Li7Sn2 (Cmmm), electrons | r²SCAN with spin–orbit coupling (remark: The undoped crystal's own electrons and holes change the coefficient by 10 μV/K or more up to 10²¹ per cm³ at 300 K, up to 10²¹ at 600 K and up to 10²¹ at 900 K, and the second set's often at heavier doping and lower temperature too. Those values hang on the overlap, and on giving electrons and holes the same relaxation time. r2SCAN can close a real gap. HSE06 gives these bands no gap) | maximum power factor divided by relaxation time at 300 K: 0.76 ×10¹⁰ W/(m K² s) | maximum power factor divided by relaxation time at 600 K: 1.4 ×10¹⁰ W/(m K² s) | maximum power factor divided by relaxation time at 900 K: 1.1 ×10¹⁰ W/(m K² s)
amorphous Al-N (50 at.% N, balance Al), substitutional niobium on the aluminum site (Nb_Al), avg. over sites | HSE06 (remark: this method missed its lab check in oxides; a learned potential made the glass; only 1 of 6 sites gave a value) | vertical charge transition level above the VBM, charge 0 to -1: 4.38 eV | Ec − E_vert(0→-1): -0.66 eV
Tm3Ru2Ge3 (Cmcm) | r²SCAN | DOS at EF: 0.35 per eV per atom
Sr8N4S (#216) | r²SCAN+rVV10 | rigidity modulus: 9.1 GPa | Young's modulus (Y): 25.5 GPa | Poisson's ratio σ: 0.40 | crystal density: 3.68 g cm⁻³ | bulk modulus: 43.1 GPa | AU: 7.8